Simulation summary

Calculations on TlAu(IO₃)₄ (C2) with r2SCAN shifted to the HSE06 gap yield a lowest photon energy with direct absorption coefficient α_dir ≥ 1 μm⁻¹ of 3.37 eV, a theoretical absorption onset relative to the band gap of 0.21 eV, a lowest photon energy with direct absorption coefficient α_dir ≥ 10 μm⁻¹ of 3.85 eV, an absorption coefficient at 589 nm from direct transitions of 0.00 per μm and a maximum theoretical PV efficiency for a 0.5-micrometer-thick absorber (direct absorption only) of 1.7 %.

With r2SCAN+rVV10 shifted to the HSE06 gap, we obtain for Pb(XeF2)3(AsF6)2 (C2/m) a lowest photon energy with direct absorption coefficient α_dir ≥ 1 μm⁻¹ of 4.41 eV, a theoretical absorption onset relative to the band gap of 0.01 eV, a lowest photon energy with direct absorption coefficient α_dir ≥ 10 μm⁻¹ of 4.66 eV, an absorption coefficient at 589 nm from direct transitions of 0.00 per μm and a maximum theoretical PV efficiency for a 0.5-micrometer-thick absorber (direct absorption only) of 0.0 %.

Calculations on BiCmO₃ (C2/m) with r2SCAN shifted to the HSE06 gap yield a lowest photon energy with direct absorption coefficient α_dir ≥ 1 μm⁻¹ of 3.26 eV, a theoretical absorption onset relative to the band gap of 0.32 eV, a lowest photon energy with direct absorption coefficient α_dir ≥ 10 μm⁻¹ of 4.34 eV, an absorption coefficient at 589 nm from direct transitions of 0.00 per μm and a maximum theoretical PV efficiency for a 0.5-micrometer-thick absorber (direct absorption only) of 2.5 %.

Calculations on SrGa₂GeO₆ (C2/c) with r2SCAN shifted to the HSE06 gap yield a lowest photon energy with direct absorption coefficient α_dir ≥ 1 μm⁻¹ of 4.51 eV, a theoretical absorption onset relative to the band gap of 0.21 eV, a lowest photon energy with direct absorption coefficient α_dir ≥ 10 μm⁻¹ of 5.56 eV, an absorption coefficient at 589 nm from direct transitions of 0.00 per μm and a maximum theoretical PV efficiency for a 0.5-micrometer-thick absorber (direct absorption only) of 0.0 %.

Calculations on FrRb₃I₄ (Cmmm) with r2SCAN shifted to the HSE06 gap + spin-orbit coupling yield a lowest photon energy with direct absorption coefficient α_dir ≥ 1 μm⁻¹ of 4.49 eV, a theoretical absorption onset relative to the band gap of 0.04 eV, a lowest photon energy with direct absorption coefficient α_dir ≥ 10 μm⁻¹ of 5.39 eV, an absorption coefficient at 589 nm from direct transitions of 0.00 per μm and a maximum theoretical PV efficiency for a 0.5-micrometer-thick absorber (direct absorption only) of 0.0 %.

With r2SCAN shifted to the HSE06 gap, we obtain for CaBi₆V₄O₂₀ (P1̄) a lowest photon energy with direct absorption coefficient α_dir ≥ 1 μm⁻¹ of 4.09 eV, a theoretical absorption onset relative to the band gap of 0.10 eV, a lowest photon energy with direct absorption coefficient α_dir ≥ 10 μm⁻¹ of 4.32 eV, an absorption coefficient at 589 nm from direct transitions of 0.00 per μm and a maximum theoretical PV efficiency for a 0.5-micrometer-thick absorber (direct absorption only) of 0.0 %.

With r2SCAN+U shifted to the HSE06 gap, we obtain for CrPa(PO₄)₂ (C2/m) a lowest photon energy with direct absorption coefficient α_dir ≥ 1 μm⁻¹ of 3.63 eV, a theoretical absorption onset relative to the band gap of 0.48 eV, a lowest photon energy with direct absorption coefficient α_dir ≥ 10 μm⁻¹ of 5.61 eV, an absorption coefficient at 589 nm from direct transitions of 0.00 per μm and a maximum theoretical PV efficiency for a 0.5-micrometer-thick absorber (direct absorption only) of 1.0 %.

Calculations on AgCuVO4 (Pnma) with r2SCAN shifted to the HSE06 gap yield a lowest photon energy with direct absorption coefficient α_dir ≥ 1 μm⁻¹ of 3.01 eV, a theoretical absorption onset relative to the band gap of 0.04 eV, a lowest photon energy with direct absorption coefficient α_dir ≥ 10 μm⁻¹ of 3.09 eV, an absorption coefficient at 589 nm from direct transitions of 0.00 per μm and a maximum theoretical PV efficiency for a 0.5-micrometer-thick absorber (direct absorption only) of 4.4 %.

With r2SCAN+rVV10 shifted to the HSE06 gap, we obtain for C₁₀H₈N₂O₂ (C2/c) a lowest photon energy with direct absorption coefficient α_dir ≥ 1 μm⁻¹ of 3.70 eV, a theoretical absorption onset relative to the band gap of 0.01 eV, a lowest photon energy with direct absorption coefficient α_dir ≥ 10 μm⁻¹ of 3.77 eV, an absorption coefficient at 589 nm from direct transitions of 0.00 per μm and a maximum theoretical PV efficiency for a 0.5-micrometer-thick absorber (direct absorption only) of 0.5 %.

Calculations on Ga2I3 (P21/c) with r2SCAN+rVV10 shifted to the HSE06 gap yield a lowest photon energy with direct absorption coefficient α_dir ≥ 1 μm⁻¹ of 3.08 eV, a theoretical absorption onset relative to the band gap of 0.08 eV, a lowest photon energy with direct absorption coefficient α_dir ≥ 10 μm⁻¹ of 3.16 eV, an absorption coefficient at 589 nm from direct transitions of 0.00 per μm and a maximum theoretical PV efficiency for a 0.5-micrometer-thick absorber (direct absorption only) of 3.7 %.

Calculations on NaMnGeF₅ (C2/c) with r2SCAN+U shifted to the HSE06 gap yield a lowest photon energy with direct absorption coefficient α_dir ≥ 1 μm⁻¹ of 4.90 eV, a theoretical absorption onset relative to the band gap of 0.01 eV, a lowest photon energy with direct absorption coefficient α_dir ≥ 10 μm⁻¹ of 4.92 eV, an absorption coefficient at 589 nm from direct transitions of 0.00 per μm and a maximum theoretical PV efficiency for a 0.5-micrometer-thick absorber (direct absorption only) of 0.0 %.

With r2SCAN+rVV10 shifted to the HSE06 gap, we obtain for CsRb2TlCl6 (R-3) a lowest photon energy with direct absorption coefficient α_dir ≥ 1 μm⁻¹ of 4.09 eV, a theoretical absorption onset relative to the band gap of 0.15 eV, a lowest photon energy with direct absorption coefficient α_dir ≥ 10 μm⁻¹ of 4.19 eV, an absorption coefficient at 589 nm from direct transitions of 0.00 per μm and a maximum theoretical PV efficiency for a 0.5-micrometer-thick absorber (direct absorption only) of 0.0 %.

Calculations on Na₅PaS₅ (C2/m) with r2SCAN shifted to the HSE06 gap yield a lowest photon energy with direct absorption coefficient α_dir ≥ 1 μm⁻¹ of 3.18 eV, a theoretical absorption onset relative to the band gap of 0.05 eV, a lowest photon energy with direct absorption coefficient α_dir ≥ 10 μm⁻¹ of 3.25 eV, an absorption coefficient at 589 nm from direct transitions of 0.00 per μm and a maximum theoretical PV efficiency for a 0.5-micrometer-thick absorber (direct absorption only) of 2.9 %.

With r2SCAN+U+rVV10 shifted to the HSE06 gap, we obtain for Rb3Tl3CrBr8 (C2/m) a lowest photon energy with direct absorption coefficient α_dir ≥ 1 μm⁻¹ of 2.99 eV, a theoretical absorption onset relative to the band gap of 0.10 eV, a lowest photon energy with direct absorption coefficient α_dir ≥ 10 μm⁻¹ of 5.93 eV, an absorption coefficient at 589 nm from direct transitions of 0.00 per μm and a maximum theoretical PV efficiency for a 0.5-micrometer-thick absorber (direct absorption only) of 1.1 %.

With r2SCAN+U shifted to the HSE06 gap, we obtain for PbBi2Fe2TiO9 (Cmm2) a lowest photon energy with direct absorption coefficient α_dir ≥ 1 μm⁻¹ of 3.59 eV, a theoretical absorption onset relative to the band gap of 0.57 eV, a lowest photon energy with direct absorption coefficient α_dir ≥ 10 μm⁻¹ of 3.90 eV, an absorption coefficient at 589 nm from direct transitions of 0.00 per μm and a maximum theoretical PV efficiency for a 0.5-micrometer-thick absorber (direct absorption only) of 0.8 %.

With r2SCAN+U shifted to the HSE06 gap, we obtain for Ac₃FeGa₂O₉ (P3̄m1) a lowest photon energy with direct absorption coefficient α_dir ≥ 1 μm⁻¹ of 4.05 eV, a theoretical absorption onset relative to the band gap of 0.59 eV, a lowest photon energy with direct absorption coefficient α_dir ≥ 10 μm⁻¹ of 4.58 eV, an absorption coefficient at 589 nm from direct transitions of 0.00 per μm and a maximum theoretical PV efficiency for a 0.5-micrometer-thick absorber (direct absorption only) of 0.1 %.

Calculations on Sc(HCO2)3 (R-3c) with r2SCAN+rVV10 shifted to the HSE06 gap yield a lowest photon energy with direct absorption coefficient α_dir ≥ 1 μm⁻¹ of 5.81 eV, a theoretical absorption onset relative to the band gap of 0.26 eV, a lowest photon energy with direct absorption coefficient α_dir ≥ 10 μm⁻¹ of 6.08 eV, an absorption coefficient at 589 nm from direct transitions of 0.00 per μm and a maximum theoretical PV efficiency for a 0.5-micrometer-thick absorber (direct absorption only) of 0.0 %.

Calculations on RbC₂N₃ (P2₁/c) with r2SCAN shifted to the HSE06 gap yield a lowest photon energy with direct absorption coefficient α_dir ≥ 1 μm⁻¹ of 5.15 eV, a theoretical absorption onset relative to the band gap of 0.21 eV, a lowest photon energy with direct absorption coefficient α_dir ≥ 10 μm⁻¹ of 5.15 eV, an absorption coefficient at 589 nm from direct transitions of 0.00 per μm and a maximum theoretical PV efficiency for a 0.5-micrometer-thick absorber (direct absorption only) of 0.0 %.

Calculations on C₂₄H₁₆F₄N₂O₄ (P1̄) with r2SCAN+rVV10 shifted to the HSE06 gap yield a lowest photon energy with direct absorption coefficient α_dir ≥ 1 μm⁻¹ of 4.09 eV, a theoretical absorption onset relative to the band gap of 0.03 eV, a lowest photon energy with direct absorption coefficient α_dir ≥ 10 μm⁻¹ of 4.49 eV, an absorption coefficient at 589 nm from direct transitions of 0.00 per μm and a maximum theoretical PV efficiency for a 0.5-micrometer-thick absorber (direct absorption only) of 0.0 %.

Calculations on Rb2Li2CaBr6 (C2/m) with r2SCAN+rVV10 shifted to the HSE06 gap yield a lowest photon energy with direct absorption coefficient α_dir ≥ 1 μm⁻¹ of 5.69 eV, a theoretical absorption onset relative to the band gap of 0.25 eV, a lowest photon energy with direct absorption coefficient α_dir ≥ 10 μm⁻¹ of 6.44 eV, an absorption coefficient at 589 nm from direct transitions of 0.00 per μm and a maximum theoretical PV efficiency for a 0.5-micrometer-thick absorber (direct absorption only) of 0.0 %.

With r2SCAN+rVV10 shifted to the HSE06 gap, we obtain for KIrCl₄ (C2/c) a lowest photon energy with direct absorption coefficient α_dir ≥ 1 μm⁻¹ of 3.66 eV, a theoretical absorption onset relative to the band gap of 0.09 eV, a lowest photon energy with direct absorption coefficient α_dir ≥ 10 μm⁻¹ of 3.86 eV, an absorption coefficient at 589 nm from direct transitions of 0.00 per μm and a maximum theoretical PV efficiency for a 0.5-micrometer-thick absorber (direct absorption only) of 0.6 %.

With r2SCAN+U shifted to the HSE06 gap, we obtain for Gd₃UO₇ (P1̄) a lowest photon energy with direct absorption coefficient α_dir ≥ 1 μm⁻¹ of 3.54 eV, a theoretical absorption onset relative to the band gap of 0.06 eV, a lowest photon energy with direct absorption coefficient α_dir ≥ 10 μm⁻¹ of 5.43 eV, an absorption coefficient at 589 nm from direct transitions of 0.00 per μm and a maximum theoretical PV efficiency for a 0.5-micrometer-thick absorber (direct absorption only) of 0.4 %.

Calculations on CuCrO₄ (copper chromate) (C2/c) with r2SCAN shifted to the HSE06 gap yield a lowest photon energy with direct absorption coefficient α_dir ≥ 1 μm⁻¹ of 2.89 eV, a theoretical absorption onset relative to the band gap of 0.07 eV, a lowest photon energy with direct absorption coefficient α_dir ≥ 10 μm⁻¹ of 3.23 eV, an absorption coefficient at 589 nm from direct transitions of 0.00 per μm and a maximum theoretical PV efficiency for a 0.5-micrometer-thick absorber (direct absorption only) of 4.7 %.

Calculations on Sr2Co2O5 (Cm) with r2SCAN+U shifted to the HSE06 gap yield a lowest photon energy with direct absorption coefficient α_dir ≥ 1 μm⁻¹ of 3.56 eV, a theoretical absorption onset relative to the band gap of 0.14 eV, a lowest photon energy with direct absorption coefficient α_dir ≥ 10 μm⁻¹ of 3.75 eV, an absorption coefficient at 589 nm from direct transitions of 0.00 per μm and a maximum theoretical PV efficiency for a 0.5-micrometer-thick absorber (direct absorption only) of 0.9 %.